Simulation summary

trigonal AlInScN3 in No. 156 / PBEsol / cell volume V (Z = 1) 64.10 Å³ / volume per atom 10.68 Å³
half-Heusler BiPtY / PBEsol / unit cell volume (12 atoms) 293.9 Å³
double perovskite Ba2FeMoO6 in Fm-3m / PBE+U / cell volume V 537.6 Å³ / number of atoms in the cell 40
RbYF4 in R-3m / LDA / unit-cell volume (hexagonal axes, 18 atoms) 284.5 Å³
HoIrGe in Pnma / r²SCAN / cell volume V (Z = 4) 220.3 Å³
tetragonal Zn3Ag3Au2 in No. 99 / LDA / cell volume 119.6 Å³ / number of formula units Z 1
triclinic Bi2Sb4O8S in No. 2 / r²SCAN / unit cell volume (Z = 1) 281.7 Å³
tetragonal Sn2Au3Co3 in No. 115 / PBEsol (remark: doubtful) / volume of the conventional unit cell (Z = 1) 121.2 Å³
trigonal WI6 in No. 162 / rev-vdW-DF2 / volume of the conventional unit cell 251.1 Å³ / number of formula units Z 1
rhombohedral NaAsNI in No. 160 / PBEsol / cell volume V (hexagonal axes) 228.0 Å³ / number of formula units Z 3 / volume per atom 19.00 Å³
tetragonal Au2ScYMg in No. 119 / HISS / volume of the conventional unit cell 223.8 Å³ / number of atoms in the cell 10
hexagonal Zn2Cs2AsSb in No. 187 / LDA / unit-cell volume (6 atoms) 187.5 Å³
hexagonal CSi3 in No. 187 / GFN1-xTB (tight binding) / unit-cell volume 130.8 Å³ / number of atoms in the cell 8 / volume per atom 16.35 Å³
trigonal ScInN2 in No. 164 / PET-OMat-S (machine-learned potential) / volume of the unit cell 115.3 Å³ / number of formula units Z 2
rhombohedral PbBrI in No. 160 / LDA / unit cell volume (hexagonal axes, Z = 3) 322.8 Å³
hexagonal Mo2Sc in No. 194 / r²SCAN / unit cell volume 217.1 Å³ / number of atoms in the cell 12
Nb in Im-3m / rev-vdW-DF2 / volume of the unit cell 36.00 Å³ / number of atoms in the cell 2
Ag2FeGeSe4 in Pmn21 / r²SCAN (remark: not the ground state) / volume of the conventional unit cell (16 atoms) 396.2 Å³
rhombohedral NiLaO3 / MACE-MPA-0 (machine-learned potential) / cell volume (hexagonal axes) 356.3 Å³ / number of atoms in the cell 30
LuScGe2 in Pm / PBEsol / volume of the unit cell 78.11 Å³ / number of atoms in the cell 4
beta1-UK2F6 / r²SCAN / cell volume V 137.7 Å³ / number of atoms in the cell 9 / volume per atom 15.29 Å³
SrAlSi in P4/nmm / PET-OMat-S (machine-learned potential) (remark: doubtful: it relaxed to a cell whose proportions differ from the given one's by over 8%) / unit cell volume 142.5 Å³ / number of atoms in the cell 6
monoclinic Au2Ir2Cr3 in No. 10 / r²SCAN / unit cell volume (14 atoms) 207.6 Å³
orthorhombic Hf2CdSrO6 in No. 31 / r²SCAN / cell volume 261.2 Å³ / number of atoms in the cell 20